First-principles data

tetragonal Cu$_{3}$Ca$_{4}$Sb$_{8}$ [P$\bar{4}$m2] by r2SCAN+rVV10 → ΔE$_{hull}$ 60 meV/atom, atomization energy per atom 3.47 eV/atom, DOS(E$_{F}$) 0.48 per eV per atom, unrenormalized Sommerfeld coefficient γ$_{0}$ 16.9 mJ/(mol K²), calculated density 5.89 g/cc, DFT+SOC formation energy -0.560 eV/atom
tetragonal Bi$_{2}$Y$_{2}$Ba$_{2}$S [I4/mmm] by r2SCAN+rVV10 → ΔE$_{hull}$ 57 meV/atom, atomization energy per atom 4.44 eV/atom, DOS(E$_{F}$) 0.82 per eV per atom, unrenormalized Sommerfeld coefficient γ$_{0}$ 13.51 mJ/(mol K²), calculated density 6.22 g/cc, DFT+SOC formation energy -1.378 eV/atom
ZrFeCoSn [F-43m] by DFT (r2SCAN) → ΔE$_{hull}$ 169 meV/atom, atomization energy per atom 4.82 eV/atom, DOS(E$_{F}$) 0.34 per eV per atom, unrenormalized Sommerfeld coefficient γ$_{0}$ 3.20 mJ/(mol K²), calculated density 8.63 g/cc, DFT+SOC formation energy -0.238 eV/atom
Ba3ScSn2O9 [P-3m1] by DFT (r2SCAN) → ΔE$_{hull}$ 14 meV/atom, atomization energy per atom 5.49 eV/atom, DOS(E$_{F}$) 0.41 per eV per atom, unrenormalized Sommerfeld coefficient γ$_{0}$ 14.5 mJ/(mol K²), calculated density 6.49 g/cc, DFT+SOC formation energy -2.676 eV/atom
SrAuAl [P213] by DFT (r2SCAN) → ΔE$_{hull}$ 0.0 meV/atom, atomization energy per atom 3.62 eV/atom, DOS(E$_{F}$) 0.25 per eV per atom, unrenormalized Sommerfeld coefficient γ$_{0}$ 1.74 mJ/(mol K²), calculated density 6.50 g/cc, DFT+SOC formation energy -0.708 eV/atom
orthorhombic AgPoBr$_{4}$ [Cccm] by r2SCAN+rVV10 → ΔE$_{hull}$ 46 meV/atom, atomization energy per atom 2.35 eV/atom, DOS(E$_{F}$) 0.16 per eV per atom, unrenormalized Sommerfeld coefficient γ$_{0}$ 2.28 mJ/(mol K²), calculated density 5.55 g/cc, DFT+SOC formation energy -0.423 eV/atom
orthorhombic Ir$_{2}$V$_{3}$Nb$_{3}$ [Pmm2] by DFT (r2SCAN) → ΔE$_{hull}$ 76 meV/atom, atomization energy per atom 6.39 eV/atom, DOS(E$_{F}$) 0.57 per eV per atom, unrenormalized Sommerfeld coefficient γ$_{0}$ 10.64 mJ/(mol K²), calculated density 11.03 g/cc, DFT+SOC formation energy -0.460 eV/atom
tetragonal AlPt$_{6}$Cr [P4/mmm] by DFT (r2SCAN) → ΔE$_{hull}$ 17 meV/atom, atomization energy per atom 5.66 eV/atom, DOS(E$_{F}$) 1.08 per eV per atom, unrenormalized Sommerfeld coefficient γ$_{0}$ 20.32 mJ/(mol K²), calculated density 17.54 g/cc, DFT+SOC formation energy -0.499 eV/atom
YSc2N [R-3m] by DFT (r2SCAN) → ΔE$_{hull}$ 127 meV/atom, atomization energy per atom 5.21 eV/atom, DOS(E$_{F}$) 0.79 per eV per atom, unrenormalized Sommerfeld coefficient γ$_{0}$ 7.40 mJ/(mol K²), calculated density 4.03 g/cc
La3Au9Ga2 [Immm] by DFT (r2SCAN) → ΔE$_{hull}$ 74 meV/atom, atomization energy per atom 4.11 eV/atom, DOS(E$_{F}$) 0.53 per eV per atom, unrenormalized Sommerfeld coefficient γ$_{0}$ 17.5 mJ/(mol K²), calculated density 12.8 g/cc, DFT+SOC formation energy -0.679 eV/atom
hexagonal Sn$_{4}$In$_{6}$Sr [P$\bar{6}$m2] by DFT (r2SCAN) → ΔE$_{hull}$ 122 meV/atom, atomization energy per atom 2.72 eV/atom, DOS(E$_{F}$) 0.50 per eV per atom, unrenormalized Sommerfeld coefficient γ$_{0}$ 12.9 mJ/(mol K²), calculated density 6.48 g/cc, DFT+SOC formation energy -0.067 eV/atom
rhombohedral Sn$_{4}$Au$_{2}$Ag [R$\bar{3}$m] by DFT (r2SCAN) → ΔE$_{hull}$ 42 meV/atom, atomization energy per atom 3.29 eV/atom, DOS(E$_{F}$) 0.36 per eV per atom, unrenormalized Sommerfeld coefficient γ$_{0}$ 6.02 mJ/(mol K²), calculated density 9.64 g/cc, DFT+SOC formation energy -0.049 eV/atom
tetragonal RhCoCaSi$_{2}$ [I$\bar{4}$m2] by DFT (r2SCAN) → ΔE$_{hull}$ 21 meV/atom, atomization energy per atom 5.09 eV/atom, DOS(E$_{F}$) 0.31 per eV per atom, unrenormalized Sommerfeld coefficient γ$_{0}$ 3.60 mJ/(mol K²), calculated density 5.45 g/cc
monoclinic Ba$_{2}$As$_{2}$Se$_{5}$ [Cc] by r2SCAN+rVV10 → ΔE$_{hull}$ 109 meV/atom, atomization energy per atom 3.79 eV/atom, DOS(E$_{F}$) 0.23 per eV per atom, unrenormalized Sommerfeld coefficient γ$_{0}$ 4.95 mJ/(mol K²), calculated density 4.76 g/cc
monoclinic La$_{3}$PTe$_{2}$ [C2/c] by r2SCAN+rVV10 → ΔE$_{hull}$ 26 meV/atom, atomization energy per atom 5.41 eV/atom, DOS(E$_{F}$) 0.48 per eV per atom, unrenormalized Sommerfeld coefficient γ$_{0}$ 6.78 mJ/(mol K²), calculated density 6.16 g/cc, DFT+SOC formation energy -1.862 eV/atom
Ba3Ag4Ge2 [C2/m] by DFT (r2SCAN) → ΔE$_{hull}$ 47 meV/atom, atomization energy per atom 3.21 eV/atom, DOS(E$_{F}$) 0.49 per eV per atom, unrenormalized Sommerfeld coefficient γ$_{0}$ 10.44 mJ/(mol K²), calculated density 6.21 g/cc
cubic PtSc$_{3}$C [Pm$\bar{3}$m] by DFT (r2SCAN) → ΔE$_{hull}$ 85 meV/atom, atomization energy per atom 5.88 eV/atom, DOS(E$_{F}$) 0.81 per eV per atom, unrenormalized Sommerfeld coefficient γ$_{0}$ 9.50 mJ/(mol K²), calculated density 6.54 g/cc, DFT+SOC formation energy -0.809 eV/atom
In3S4 [R-3m] by r2SCAN+rVV10 → ΔE$_{hull}$ 44 meV/atom, atomization energy per atom 3.60 eV/atom, DOS(E$_{F}$) 0.13 per eV per atom, unrenormalized Sommerfeld coefficient γ$_{0}$ 2.24 mJ/(mol K²), calculated density 5.05 g/cc
tetragonal Ag$_{4}$Zr$_{3}$ [I4/mmm] by DFT (r2SCAN) → ΔE$_{hull}$ 9 meV/atom, atomization energy per atom 4.17 eV/atom, DOS(E$_{F}$) 0.41 per eV per atom, unrenormalized Sommerfeld coefficient γ$_{0}$ 6.79 mJ/(mol K²), calculated density 8.57 g/cc
tetragonal ordered Mg$_{3}$In$_{0.5}$Al$_{0.5}$ [P4/mmm] by DFT (r2SCAN) → ΔE$_{hull}$ 9 meV/atom, atomization energy per atom 2.08 eV/atom, DOS(E$_{F}$) 0.38 per eV per atom, unrenormalized Sommerfeld coefficient γ$_{0}$ 3.60 mJ/(mol K²), calculated density 2.78 g/cc
orthorhombic Rh$_{5}$CrV$_{2}$ [Pbam] by DFT (r2SCAN) → ΔE$_{hull}$ 23 meV/atom, atomization energy per atom 5.35 eV/atom, DOS(E$_{F}$) 0.53 per eV per atom, unrenormalized Sommerfeld coefficient γ$_{0}$ 10.00 mJ/(mol K²), calculated density 10.29 g/cc
orthorhombic V$_{2}$ZrB$_{4}$ [Immm] by DFT (r2SCAN) → ΔE$_{hull}$ 124 meV/atom, atomization energy per atom 6.54 eV/atom, DOS(E$_{F}$) 0.19 per eV per atom, unrenormalized Sommerfeld coefficient γ$_{0}$ 3.22 mJ/(mol K²), calculated density 5.83 g/cc
tetragonal Ir$_{12}$RhMn$_{3}$ [P4/mmm] by DFT (r2SCAN) → ΔE$_{hull}$ 24 meV/atom, atomization energy per atom 6.46 eV/atom, DOS(E$_{F}$) 0.85 per eV per atom, unrenormalized Sommerfeld coefficient γ$_{0}$ 32.0 mJ/(mol K²), calculated density 19.13 g/cc, DFT+SOC formation energy -0.181 eV/atom
Ti2FeNi [P4/mmm] by DFT (r2SCAN) → ΔE$_{hull}$ 36 meV/atom, atomization energy per atom 4.95 eV/atom, DOS(E$_{F}$) 0.87 per eV per atom, unrenormalized Sommerfeld coefficient γ$_{0}$ 8.16 mJ/(mol K²), calculated density 6.55 g/cc